Calculated properties

- orthorhombic Sb2TeSe2 (space group Pnma), temperature: 600, bands: hse06, carriers: electrons, doping: 19: AMSET without the carriers' screening of phonons (r2SCAN's bands fitted to HSE06's, with spin-orbit coupling) n-type carrier mobility at 600 K computed with AMSET 29 cm2/V·s, electron mobility μ_e at 600 K along the second-highest-mobility axis (AMSET) 12 cm2/V·s, polar optical phonon (POP) fraction of intrinsic electron scattering at 600 K 92 %, intrinsic electron–polar-phonon scattering rate at 600 K 146.3 per ps, electron mobility at n = 10¹⁹ cm⁻³ and 600 K (AMSET) 28 cm2/V·s, AMSET n-type conductivity at 600 K for n = 10¹⁹ cm⁻³ 44 S/cm
- monoclinic Cu2ZrSe3 (space group C2/m), temperature: 600, carriers: electrons, doping: 19: AMSET, without screening, in r2SCAN with spin-orbit coupling n-type carrier mobility at 600 K computed with AMSET 20 cm2/V·s, AMSET thermopower at n = 10¹⁹ cm⁻³ and T = 600 K -404 uV/K, maximum n-type power factor at 600 K (AMSET) 13.0 μW/(cm K²)